Compound, Space group, Functional, Worst-axis resistivity scaling figure of merit ρ0 × λ [×10⁻¹⁶ Ω m²]
Ti2MnPdPt2Al2, "P-4m2, #115", r2SCAN meta-GGA, 20.0
ordered ScSe0.75S0.25, "Cmmm, #65", r2SCAN meta-GGA, 25.6
Zr2NiIr, "P21/m, #11", r2SCAN meta-GGA, 17.2
Sc2IrSn, "P4/mmm, #123", r2SCAN meta-GGA, 18.5